Calculated properties

compound	space group	functional	electrons per atom (filled shells, Y 4d)	band centre from the valence band top (filled shells, Y 4d) [eV]	electrons per atom (filled shells, Ti 3d)	band centre from the valence band top (filled shells, Ti 3d) [eV]	electrons per atom (filled shells, O 2p)	band centre from the valence band top (filled shells, O 2p) [eV]
perovskite YTiO₃	Pnma, No. 62	r2SCAN+U	1.2	-5.45	2.1	-3.61	5.0	-4.94